[r2SCAN] trigonal Fe₈Sc₃Ta in P3m1, #156: E_f = -0.14 eV/atom
[r2SCAN] tetragonal AlN in P4₂/mnm, #136, temperature: 300: LTC in the direction of easiest heat flow at 300 K from the phonon Boltzmann equation at the r2SCAN level = 320.48 W/m·K, directionally averaged lattice thermal conductivity κl at 300 K for a monoisotopic composition (Peierls–Boltzmann equation, r2SCAN) = 251.22 W/m·K, 4ph scattering rate Γ_4ph normalised by the total rate for heat-carrying modes at 300 K (BTE with r2SCAN force constants) = 2.0 %, phonon mean-free-path at a normalised accumulated thermal conductivity of 0.5 at 300 K (Peierls–Boltzmann equation, r²SCAN) = 306.1 nm, phononic thermal conductivity κph parallel to the crystallographic a axis at 300 K from the BTE at the r2SCAN level = 216.24 W/m·K, lattice contribution to the thermal conductivity along b at 300 K (Boltzmann transport, r2SCAN meta-GGA) = 216.24 W/m·K [expt.: AlN (P63mc): thermal conductivity = 260 W/(m K) (ceramic, >99.8% purity)]
[r2SCAN] monoclinic Mn₅NdO₁₅Sr₄ in C2/m, #12 (remark: 4f moments left out): magnetic moment per atom = 0.00 μ_B/atom
[B3LYP] monoclinic AsBaFMgO₄ in C2/c, #15: theoretical smallest valence-to-conduction band gap at the same k-point = 6.300 eV
[HSE06] orthorhombic CuInSSe in I2₁2₁2₁, #24: HSE06 lattice thermal conductivity in the a direction at 300 K from the phonon BTE = 5.77 W/m·K, κ_lat along the b axis at 300 K from the phonon Boltzmann equation in HSE06 = 5.46 W/m·K, phonon thermal conductivity along c at 300 K from Boltzmann transport calculations with the HSE06 hybrid functional = 5.54 W/m·K, phonon mean-free-path at a normalised accumulated thermal conductivity of 0.5 at 300 K (Peierls–Boltzmann equation, HSE06) = 191.5 nm, isotopically pure mean κL at 300 K (HSE06, BTE) = 5.61 W/m·K, proportion of heat-carrying phonon scattering due to 4-phonon interactions at 300 K (Peierls-Boltzmann equation, HSE06 hybrid functional) = 17.5 %
[r²SCAN+rVV10] tetragonal Ag₈Te in P4/nmm, #129: calculated density = 9.54 g/cc, E_hull (compound itself excluded from the hull) = 46 meV/atom, cohesive energy Ec = 3.08 eV/atom, electronic density of states at the Fermi level N(EF) = 0.34 per eV per atom
[fully quasi-harmonic phonons in HSE06 (with r²SCAN's k-mesh correction)] monoclinic BaGe₃O₁₇Si₂Y₄ in P2₁/m, #11: directionally averaged coefficient of linear thermal expansion at 300 K from HSE06 within the full quasiharmonic approximation = 3.6 10⁻⁶/K
[r²SCAN+SOC] tetragonal Ca₄GeS₅ in I4, #79, p-type conduction: thermoelectric power (TEP) at 300 K with doping of 1e+18 per cubic centimetre = 638 μV/K, thermoelectric power (TEP) at 300 K with doping of 1e+19 per cubic centimetre = 440 μV/K, thermoelectric power (TEP) at 300 K with doping of 1e+20 per cubic centimetre = 243 μV/K, thermoelectric power (TEP) at 300 K with doping of 1e+21 per cubic centimetre = 52 μV/K
[r2SCAN] orthorhombic IrNi₃ in Pmmn, #59: plasma frequency = 4.58 eV, root-mean-square Fermi velocity = 2.91 ×10⁵ m/s, ρ0λ product = 9.53 ×10⁻¹⁶ Ω m², lowest free-carrier plasma energy = 4.15 eV, maximum plasma energy ħω_p = 4.87 eV, product of bulk resistivity and mean free path (ρ0λ) along the optimal axis = 7.87 ×10⁻¹⁶ Ω m²
[r2SCAN] orthorhombic PdPt₆Rh₅ in Immm, #71: Bader partial charge averaged over Rh sites = 0.21 e, Bader partial charge averaged over Pd sites = 0.08 e, Bader partial charge averaged over Pt sites = -0.19 e
[HSE06] monoclinic Br₅LiPu in C2/c, #15: theoretical minimum direct energy gap = 1.96 eV
[r2SCAN] orthorhombic Ca₂LaPd in Cmcm, #63: logarithmic volume derivative of the magnetic moment = 0.51, B = 26.4 GPa
[HSE06+SOC] Sr2MgSb2 in Cmc21, holes: thermoelectric power (TEP) at 300 K with doping of 1e+18 per cubic centimetre = 447 μV/K, thermoelectric power (TEP) at 300 K with doping of 1e+19 per cubic centimetre = 258 μV/K, thermoelectric power (TEP) at 300 K with doping of 1e+20 per cubic centimetre = 104 μV/K, thermoelectric power (TEP) at 300 K with doping of 1e+21 per cubic centimetre = 24 μV/K
[r2SCAN] tetragonal Al₂FeIr in I4/mmm, #139: spin contribution to the total magnetic moment with SOC = 0.86 μB per formula unit
[r2SCAN] hexagonal RuY₂ in P-62m, #189: bulk resistivity times mean free path along the axis where the product is largest = 87.3 ×10⁻¹⁶ Ω m²
[r2SCAN] tetragonal Bi₂Hf₃Ni₄Sb₂ in I-42m, #121 (remark: signs depend on the cell's orientation): piezoelectric matrix element d14 (strain-charge form) = -1.1 pC/N, piezoelectric matrix element d36 (strain-charge form) = 0.0 pC/N
[r²SCAN+rVV10] triclinic C₈H₆BrIN₂O₃ in P-1, #2: bulk modulus K = 15 GPa
[r2SCAN] orthorhombic In₃Sr₂Zn₂ in Cmcm, #63: Vzz at the Zn nucleus = -3.06 ×10²¹ V/m², Zn quadrupolar asymmetry parameter ηQ = 0.67, Zn quadrupolar coupling constant CQ (absolute value) = 9.04 MHz, max. NQR freq. (Zn) = 2.53 MHz
[r2SCAN] Co5AlB4 in Pmmm (remark: the magnetic order is undecided): maximum on-site magnetic moment = 1.74 Bohr magnetons, μ_0M_s = 0.00 T, absolute DOS spin polarization at EF = 0.00 %, magnetic energy difference ΔE = E_other − EFM (lowest-energy other order) = -1 meV per magnetic atom
[r²SCAN+SOC] orthorhombic B₄H₁₆KY in Cmcm, #63, p-type conduction: maximum PF/τ at 300 K = 8.1 ×10¹⁰ W/(m K² s)
[r²SCAN+U] orthorhombic Ni₃O₄ in Cmmm, #65: specific heat at constant volume at 298 K = 0.530 kJ/(kg K)
[r²SCAN+rVV10 with HSE06 band edges] Pnma Co2Si(100) on Fm-3m Cs2SnCl6(100) (remark: this method failed a lab check: a barrier's change between two metals on one substrate): n-type Schottky barrier height = 0.56 eV, p-type Schottky barrier height = 3.36 eV
[r2SCAN] La2Ru3Si in R-3m: Ru quadrupolar coupling constant CQ (absolute value) = 116 MHz, max. NQR freq. (Ru) = 31.9 MHz, Vzz at the Si nucleus = -2.90 ×10²¹ V/m², Si quadrupolar asymmetry parameter ηQ = 0.00
[r²SCAN+U] monoclinic CuNa₂O₁₂P₄ in C2/c, #15: E_above_hull = 0.0 meV/atom, calculated density = 2.91 g/cc